suzukiite (BaVSi2O7)
functional: HSE
magnitude of the largest V magnetic moment within atomic spheres: 0.71 μB
magnitude of the largest O magnetic moment within atomic spheres: 0.10 μB

Na2NiHfO4 (P2/m)
functional: HSE
magnitude of the largest Ni magnetic moment within atomic spheres: 1.71 μB